EAM (force field) predicts that TiAuAl (space group P6$_3$/mmc) (remark: doubtful: it relaxed to a cell whose proportions differ from the given one's by over 8%) has a unit cell volume of 107.2 Å³ and a number of formula units Z of 2.

r²SCAN+D4 predicts that TiH2(BH4) (space group Pban) has a unit cell volume of 98.56 Å³ and a number of formula units Z of 2.